r2SCAN meta-GGA run on Sr6In2O in Fm-3m finished: unit cell volume (Z = 4) = 1217 Å³
r2SCAN+U run on Pb2FeTaO6 in R3m finished: unit cell volume (hexagonal axes, Z = 6) = 777.0 Å³
MACE-MPA-0 (machine-learned potential) run on Mn3Fe2Co3 in Pmm2 finished: unit cell volume = 86.20 Å³, number of formula units Z = 1
r2SCAN meta-GGA run on Sc₆HfSe₈ in P4₃32, #212 finished: unit cell volume (Z = 4) = 1273 Å³
r2SCAN meta-GGA run on LiZrSe₂ in P3̄m1, #164 finished: unit cell volume = 80.96 Å³, number of formula units Z = 1, volume per atom = 20.24 Å³
r2SCAN+D3(BJ)-ATM run on cubic perovskite CaSnO3 in Pm-3m finished: unit cell volume (Z = 1) = 64.38 Å³
r2SCAN+rVV10 run on ZrICl in P2/m, #10 finished: unit cell volume (Z = 2) = 156.0 Å³, volume per atom = 26.00 Å³
r2SCAN+rVV10 run on Ag₁₅CdMnIn₁₅Se₁₆S₁₆ in P2, #3 finished: unit cell volume = 1647 Å³, number of atoms in the cell = 64, volume per atom = 25.73 Å³